crystal & space group & system & functional & result \\
\hline
PtSiS & Pca2$_{1}$, orthorhombic & n-type conduction & HSE06 with spin–orbit coupling & maximum PF/τ at 300 K 8.1 ×10¹⁰ W/(m K² s); maximum PF/τ at 600 K 23 ×10¹⁰ W/(m K² s); maximum PF/τ at 900 K 40 ×10¹⁰ W/(m K² s) \\
Cs$_{3}$CdH$_{5}$ & I4/mcm, tetragonal & n-type conduction & r2SCAN with spin–orbit coupling & maximum PF/τ at 300 K 11 ×10¹⁰ W/(m K² s); maximum PF/τ at 600 K 31 ×10¹⁰ W/(m K² s); maximum PF/τ at 900 K 55 ×10¹⁰ W/(m K² s) \\
Hg$_{2}$CdS$_{3}$ & Cmc2$_{1}$, orthorhombic & positive charge carriers (holes) & HSE06 with spin–orbit coupling & (S²σ/τ)_max at T = 300 K subject to abs(S) ≥ 100 μV/K 8.9 ×10¹⁰ W/(m K² s) \\
SrYSi$_{4}$N$_{7}$ & P6$_{3}$mc, hexagonal & n-type conduction & r2SCAN with spin–orbit coupling & (S²σ/τ)_max at T = 300 K subject to abs(S) ≥ 100 μV/K 2.8 ×10¹⁰ W/(m K² s); (S²σ/τ)_max at T = 600 K subject to abs(S) ≥ 100 μV/K 18 ×10¹⁰ W/(m K² s) \\